crystal & space group & system & functional & surface energy γ [J/m^2] \\
\hline
Ag7Cu3 & P4/mmm & (110) surface, 6.0 Å film & EAM (force field) & 1.03 \\